Simulation summary

CaRhFeGe2 [I-4m2] by r²SCAN (remark: doubtful) → ΔEf -0.54 eV/atom
AcErO3 [Pnma] by r²SCAN (remark: 4f levels left out) → hull distance 0.0 meV/atom, volumetric mass density 9.41 g/cm^3
VGaO4 [F-43m] by HSE → calculated direct gap Eg,dir 5.439 eV
TlLiCsI3 [Cmcm] by r2SCAN+rVV10 → Cs-site Vzz 0.21 ×10²¹ V/m², EFG asymmetry parameter η at the Cs site 0.44, magnitude of the Cs quadrupole coupling constant 0.017 MHz, position of the highest-frequency peak in the cesium NQR spectrum 0.004 MHz, Li-site Vzz -0.062 ×10²¹ V/m², EFG asymmetry parameter η at the Li site 0.21
HfMgDy2O6 [P21/c] by r²SCAN (remark: 4f levels left out) → calculated band gap Eg 5.38 eV
Sr3Mg7Pd4 [C2/m] by r²SCAN → C_abs/V of a small sphere in water (400–700 nm) 32 μm²/μm³, C_abs/V of a small sphere in water (700–1350 nm) 3.8 μm²/μm³
Co2Sn3 [P-3m1] by GGA-PBEsol → lowest ω_opt(Γ) (< 0 if imaginary) 105.1 cm-1
Al4AgNiCo2 [C2/m], substitutional iridium on the cobalt site, 1-in-8 replacement by r²SCAN → unit-cell parameter a 6.050 Å, unit-cell edge length b 12.02 Å, cell length c 2.801 Å, average distance from the dopant site to its 14 nearest neighbors 2.717 Å, ΔV/V (per-atom volumes) 1.306 %
PdCuP2O7 [C2/c] by r²SCAN → effective mass of electrons at an angle of 6° to [101] 1.5 m_0, electron effective mass me* along the b direction 2.7 m_0, effective mass of electrons at an angle of 20° to [10−1] 3.1 m_0
K3PaSe4 [Cmmm] by r2SCAN+rVV10 → occupied Se 4p band centre relative to the VBM -1.43 eV
In2YLa [Pmmm] by r²SCAN → maximum spin moment within an atomic sphere 0.22 μ_B
Pd3Ni [Pmm2] by r²SCAN → volumetric mass density 11.1 g/cm^3
Zn2AgSrF8 [I-4] by r2SCAN shifted to the HSE06 gap → calculated absorption threshold measured from the band-gap energy 0.01 eV, threshold energy for direct absorption of 10 per micrometer 2.48 eV, absorption coefficient at 589 nm from direct transitions 0.00 per μm, ideal PCE at 0.5 μm absorber thickness (direct transitions only) 15.1 %
zircon-type ThSiO4(110) on top of anti-K2NiF4-type Ca4P2O(001) by r2SCAN+rVV10 with HSE06 band edges → barrier height for holes going from the film to the substrate -4.19 eV, barrier height for electrons going from the substrate to the film 0.573 eV
Ag4ZrSc [P4/mmm] by r²SCAN → net magnetic moment μ 0.00 μB per atom
CaPtSb [Pnma], (101) surface, ending in Ca over CaPtSb by r²SCAN → vertical relaxation of surface calcium (negative towards the centre of the slab) -0.16 Å
In2IrSr8 [C2/m] by r²SCAN → elastic constant C46 4.4 GPa
Lu2C3N6 [R-3c], 300 K by r²SCAN → 50% thermal conductivity accumulation frequency at 100 nm grain size 66 cm-1
Pt5Rh2Fe2 [Fmmm] by r²SCAN → elastic constant C11 330 GPa, elastic constant C12 198 GPa, elastic constant C13 199 GPa, elastic constant C22 341 GPa, elastic constant C23 200 GPa, elastic constant C33 325 GPa
Pt3Rh [I4/mmm] by r²SCAN → maximum local moment m_max 0.98 μ_B, μ0M 0.40 T, spin polarization ratio at the Fermi energy (absolute value) 7 %, FM stabilisation energy against the most favourable competing order 48 meV per magnetic atom
Pt(111)–BeAl2O4(101) interface by r2SCAN+rVV10 (remark: this method failed a lab check: a work of adhesion's change between two substrates) → ideal work of separation 1.16 J m⁻², work of adhesion Wad (at most 2γ_metal) 1.16 J m⁻², wetting angle θ 117 °
FrNaTe [P4/nmm] by r2SCAN+rVV10 shifted to the HSE06 gap → refractive index extrapolated to infinite wavelength 2.11, electronic dielectric constant 4.45, n(589 nm) 2.27, optical anisotropy Δn in the long-wavelength limit 0.009, birefringence value (Δn) at λ = 589 nm 0.004, threshold energy for direct absorption of 1 per micrometer 2.63 eV
Ga2ZnPtCa [Imm2] by r²SCAN → cell volume per atom 19.0 Å³ per atom
SO3 [P21/c] by r2SCAN+rVV10 → S-site Vzz -10.9 ×10²¹ V/m², EFG asymmetry parameter η at the S site 0.42, magnitude of the S quadrupole coupling constant 18.3 MHz, position of the highest-frequency peak in the sulfur NQR spectrum 9.41 MHz
NbS4 [C2/c], 600 K by r2SCAN+rVV10 → lattice contribution to the thermal conductivity parallel to a 5.5 W/mK, lattice thermal conductivity along [010] 0.53 W/mK, LTC along the c-axis 0.66 W/mK
Al5NiLa3 [P-62m] by GGA-PBEsol → c33 104.2 GPa, c44 63.92 GPa, polycrystalline Poisson's ratio ν (Hill average) 0.267, polycrystalline longitudinal sound velocity 4.757 km/s, speed of sound (shear waves, polycrystal) 2.681 km/s, elastic Debye temperature θD 316.8 K
Zn2HgCdTe2Se2 [P1] by r²SCAN → reciprocal of the direction-averaged inverse hole effective mass 0.173 m_0
Bi2S0.75Se2.25 [Pnma], disordered solid solution by HSE → calculated band gap Eg 1.66 eV
Pb4Rh2Au2CN [I4/mmm] by MACE-MPA-0 (machine-learned potential) (remark: without LO-TO splitting) → top zone-centre optical mode 827 cm-1
Sr2V0.25Sn0.75O4 [I4/mmm], disordered solid solution by r2SCAN+U → ΔEf -2.79 eV/atom
NaTl2Cu2F7 [I4/mmm] by r²SCAN → net magnetic moment μ 0.00 μB per atom
In12Pd7Ca2 [P-6] by r²SCAN → ΔEf -0.55 eV/atom